r2SCAN run on tetragonal Ca4As2S (I-42d, tetragonal) finished: hole Frohlich coupling = 1.40, hole polaron binding = 41 meV, hole polaron mass = 0.73 m_e, mean longitudinal polar phonon = 29 meV
r2SCAN run on hexagonal Ga3La (P63/mmc, hexagonal) finished: states at the Fermi level = 0.30 per eV per atom